{"formula": "Mg3HgF8", "sg": "P2/m", "xc": "PBE", "cell volume V (12 atoms) [Å³]": 157.0, "volume per atom [Å³]": 13.09}
{"formula": "ZrAl", "sg": "P4/mmm", "xc": "EAM (force field)", "cell volume (Z = 1) [Å³]": 41.83, "volume per atom [Å³]": 20.91}